compound & space group & functional & result \\
\hline
ZnCdSe$_4$ & P2$_1$/c, monoclinic & PBEsol & unit cell volume 264.9 Å³; number of formula units Z 2 \\
Cs$_3$RbNa$_2$As$_2$ & P3m1, trigonal & r2SCAN & unit cell volume (8 atoms) 316.2 Å³ \\
Ir$_4$Zn$_3$Si & I4/mmm, tetragonal & r2SCAN & unit cell volume 212.3 Å³; number of formula units Z 2; volume per atom 13.27 Å³ \\
CdTh$_2$N$_2$ & I4/mmm, tetragonal & r2SCAN & unit cell volume (10 atoms) 220.8 Å³; volume per atom 22.08 Å³ \\
MoFe$_2$Al & Fm$\bar{3}$m, cubic & revPBE & unit cell volume 203.4 Å³; number of formula units Z 4 \\
Ir3PtAl4 & P4/mmm & PET-OMAD-S (machine-learned potential) & unit cell volume 109.2 Å³; number of formula units Z 1 \\
Cu$_8$Zn$_2$Al & Immm, orthorhombic & r2SCAN & unit cell volume (22 atoms) 279.0 Å³; volume per atom 12.68 Å³ \\
sodium hexachlorozirconate & I4/m, tetragonal & PET-MAD-S 1.6 (machine-learned potential) & unit cell volume (Z = 2) 489.5 Å³ \\
NiCu$_3$Ga$_2$ & P$\bar{3}$m1, trigonal & HSE06 & unit cell volume (6 atoms) 78.04 Å³ \\
Na$_2$LiInBr$_2$Cl$_4$ & P1, triclinic & r2SCAN & unit cell volume 265.4 Å³; number of atoms in the cell 10 \\
CaY2PtAs3 & P63/mmc & r2SCAN & unit cell volume 330.3 Å³; number of formula units Z 2 \\
Mo$_3$Rh & Pm$\bar{3}$n, cubic & LDA & unit cell volume 117.3 Å³; number of formula units Z 2 \\
Cs$_6$Te$_2$SeS & P3, trigonal & PET-MAD-S 1.6 (machine-learned potential) & unit cell volume 471.6 Å³; number of formula units Z 1 \\
BaCa$_2$NSb & P4/mmm, tetragonal & MACE-MPA-0+D3(BJ) (machine-learned potential) & unit cell volume 129.0 Å³; number of atoms in the cell 5 \\
Tl$_3$CeY$_3$Se$_8$ & R$\bar{3}$m, rhombohedral & r2SCAN+rVV10 & unit cell volume (hexagonal axes, 45 atoms) 1368 Å³ \\
LaCdPSe & P3m1, trigonal & r2SCAN+rVV10 & unit cell volume (Z = 1) 110.6 Å³ \\